First-principles data

Crystal  Space group  measured  Method  Formation energy per atom [eV/atom]
Ho2OsGe2  C2/m  -  DFT (r2SCAN)  -0.79
orthorhombic LiNdMg4Pt3  Amm2  -  DFT (PBEsol)  -0.67
Tl4Al3Ge3O12Cl  P3  -  DFT (r2SCAN)  -2.04
Yb2SnGe2  P4/mbm  -  DFT (r2SCAN)  -0.70
Cs$_{2}$Mn$_{3}$Te$_{4}$  #72  -  r2SCAN+rVV10  -0.95
bismuth(III) chloride (BiCl$_{3}$)  #62  BiCl3 (phase not stated): formation enthalpy = -379.1 kJ/mol (298 K)  r2SCAN+rVV10  -1.22
La$_{2}$MgCoO$_{6}$  #14  -  r2SCAN+U  -2.88
AuMo$_{2}$S$_{4}$Br  #35  -  r2SCAN+rVV10  -0.74